Computed values

With DFT-PBEsol, we obtain for TaCo2Al [P4/mmm] a lowest optical phonon at the zone centre (negative if imaginary) of 144.9 cm⁻¹.
Calculations on NaGaSe2 [I-42d] with DFT (LDA) yield a lowest optical phonon at the zone centre (negative if imaginary) of 47.08 cm⁻¹.
Calculations on WRuCoNi [Pmmm] (+1% equibiaxial strain in (001)) with DFT-r2SCAN yield a lowest optical phonon at the zone centre (negative if imaginary) of 128.0 cm⁻¹.
Calculations on Ti4Ta4SiGe3 [Amm2] with MACE-MPA-0 (machine-learned potential) yield a lowest optical phonon at the zone centre (negative if imaginary) of -51.20 cm⁻¹.
With DFT-HSE06, we obtain for GaAlNAs [P-4m2] (keeping the GaAlNP lattice) a lowest optical phonon at the zone centre (negative if imaginary) of 73.32 cm⁻¹.
Calculations on TaWMo2S8 [P3m1] (+1.5% equibiaxial strain in (0001)) with r2SCAN+D3(BJ) yield a lowest optical phonon at the zone centre (negative if imaginary) of 17.70 cm⁻¹.
With DFT-HSE06, we obtain for ZrRuNiGa [F-43m] a lowest optical phonon at the zone centre (negative if imaginary) of 165.4 cm⁻¹.
Calculations on Ti6HfAl [P-6m2] (ε_biax = +1% in the (0001) plane, all other strains zero) with DFT-r2SCAN yield a lowest optical phonon at the zone centre (negative if imaginary) of 86.36 cm⁻¹.
Calculations on ZnSiN2 [R-3m] with PET-OMat-S+D3(BJ) (machine-learned potential) yield a lowest optical phonon at the zone centre (negative if imaginary) of 100.1 cm⁻¹.
With MACE-MPA-0 (machine-learned potential), we obtain for Co2FeAl4 [I4mm] a lowest optical phonon at the zone centre (negative if imaginary) of 91.63 cm⁻¹.
With PET-OMat-S (machine-learned potential), we obtain for Heusler TiCu2Al (uniaxial ε_[110] = +3%, ε_⊥ = 0) a lowest optical phonon at the zone centre (negative if imaginary) of 123.1 cm⁻¹.
Calculations on CaCo2Si2 [I4/mmm] (under uniaxial strain of +3% in the [110] direction) with DFT-r2SCAN yield a lowest optical phonon at the zone centre (negative if imaginary) of 198.0 cm⁻¹.
With HSE03, we obtain for MgAuCuSn [F-43m] (keeping the MgNiCuSn lattice) a lowest optical phonon at the zone centre (negative if imaginary) of 115.3 cm⁻¹.
Calculations on ScCuPb [F-43m] with DFT-r2SCAN yield a lowest optical phonon at the zone centre (negative if imaginary) of 159.5 cm⁻¹.
With r2SCAN+D3(BJ), we obtain for elemental bromine [R-3m] a lowest optical phonon at the zone centre (negative if imaginary) of -28.15 cm⁻¹.
With DFT-PBEsol, we obtain for Zr2As [I4/mmm] (at 16 GPa) a lowest optical phonon at the zone centre (negative if imaginary) of 108.8 cm⁻¹.
With DFT-r2SCAN, we obtain for Sr2Au2ZnSi5 [Amm2] (under uniaxial strain of +1% in the [100] direction) a lowest optical phonon at the zone centre (negative if imaginary) of 70.67 cm⁻¹.
Calculations on Ga6N2P3As [P3m1] (+2% biaxial strain in the (0001) plane) with DFT-r2SCAN yield a lowest optical phonon at the zone centre (negative if imaginary) of 47.17 cm⁻¹.
Calculations on CdZn2In2O6 [R3m] (at 5 GPa) with DFT-PBEsol yield a lowest optical phonon at the zone centre (negative if imaginary) of 36.42 cm⁻¹.
With rVV10, we obtain for C2MgN2S2 [P21/c] (on the lattice of C2HgN2S2) a lowest optical phonon at the zone centre (negative if imaginary) of -49.15 cm⁻¹.
With BLYP, we obtain for TaRu2Al [Fm-3m] (keeping the TaCo2Al lattice) a lowest optical phonon at the zone centre (negative if imaginary) of 200.6 cm⁻¹.
Calculations on Zr2Ni2Sn [Cmmm] with HISS yield a lowest optical phonon at the zone centre (negative if imaginary) of 95.45 cm⁻¹.
With DFT-HSE06, we obtain for La2Ge2Se [R-3m] (at 2 GPa) a lowest optical phonon at the zone centre (negative if imaginary) of 94.19 cm⁻¹.
Calculations on GeBiTe2Se [C2] (+0.5% equibiaxial strain in (001)) with rVV10 yield a lowest optical phonon at the zone centre (negative if imaginary) of 19.46 cm⁻¹.
Calculations on Li2TaNbO6 [Amm2] with AM05 yield a lowest optical phonon at the zone centre (negative if imaginary) of 71.61 cm⁻¹.
Calculations on Zr2TiAu [P4/mmm] (ε_biax = +1.6% in the (100) plane, all other strains zero) with DFT-HSE06 yield a lowest optical phonon at the zone centre (negative if imaginary) of 83.56 cm⁻¹.
With DFT-r2SCAN, we obtain for Pd3PtGe4 [Pm] a lowest optical phonon at the zone centre (negative if imaginary) of 76.08 cm⁻¹.
With BEEF-vdW, we obtain for HfCo2Ag [P4/mmm] a lowest optical phonon at the zone centre (negative if imaginary) of 114.7 cm⁻¹.
Calculations on In2AlN2Sb [P3m1] with PET-OMat-S (machine-learned potential) yield a lowest optical phonon at the zone centre (negative if imaginary) of 16.68 cm⁻¹.
With HSE06+D3(BJ), we obtain for rubidium hexachlorozirconate [R-3] (+1.2% equibiaxial strain in (11-20)) a lowest optical phonon at the zone centre (negative if imaginary) of 12.68 cm⁻¹.
With PET-OMat-S (machine-learned potential), we obtain for Sr2N2H [C2/c] a lowest optical phonon at the zone centre (negative if imaginary) of 94.20 cm⁻¹.
With DFT-r2SCAN, we obtain for Ba2Cu2CoO2S2 [I4/mmm] (at 12 GPa) (remark: doubtful: the k-mesh, or the interpolation on it, may be too coarse) a lowest optical phonon at the zone centre (negative if imaginary) of -107.5 cm⁻¹.